First-principles data

Within r²SCAN, Ba2Zn2P2O [C2/m] is found to have an electron–LO-phonon coupling constant α_e of 1.05, an electron polaron binding energy E_p of 38 meV, an effective mass of the electron polaron of 0.41 m₀, a Fröhlich α (holes) of 1.37, a h⁺ polaron binding energy of 50 meV and a polaron-renormalized hole effective mass of 0.84 m₀.